First-principles data

crystal; symmetry; method; result
GeSi₃; #115; HSE06 hybrid DFT; "volume of the conventional unit cell 165.9 Å³; number of formula units Z 2"
Mn2FeZn; P4/mmm; r2SCAN meta-GGA; "volume of the conventional unit cell 54.52 Å³; number of atoms in the cell 4"
C₃₀H₂₈S₂; #2; r2SCAN+rVV10; volume of the conventional unit cell (Z = 1) 570.0 Å³
CrUSe₄; #10; r2SCAN+rVV10; "volume of the conventional unit cell (Z = 1) 153.2 Å³; volume per atom 25.53 Å³"
CuAu₂In; #123; MS0; "volume of the conventional unit cell 65.51 Å³; number of formula units Z 1; volume per atom 16.38 Å³"
Ge₃SSe₂; #139; DFT (PBEsol); "volume of the conventional unit cell 248.6 Å³; number of atoms in the cell 12; volume per atom 20.72 Å³"
CuFe(PO4)2; P21/m; r2SCAN+U; volume of the conventional unit cell (Z = 2) 288.5 Å³
Sn₃O₄ (tritin tetraoxide); #14; DFT-LDA; "volume of the conventional unit cell 220.5 Å³; number of formula units Z 2"
BaThF₆; #225; PET-MAD-S 1.6 (machine-learned potential); volume of the conventional unit cell (Z = 4) 903.4 Å³
TaAu5; Amm2; HSE06 hybrid DFT; "volume of the conventional unit cell 207.3 Å³; number of atoms in the cell 12"
SbSeCl; #36; rVV10; volume of the conventional unit cell (Z = 4) 344.1 Å³
BaCo2SnN2; P-1; r2SCAN meta-GGA; "volume of the conventional unit cell 1329 Å³; number of formula units Z 12"